trigonal Ru2PbO6 (P-31m)
functional: r2SCAN meta-GGA
total magnetic moment: 0.00 μB per formula unit

rhombohedral BiGeTe3 (R-3)
functional: r2SCAN+D4
magnetic moment: 0.00 μB/formula unit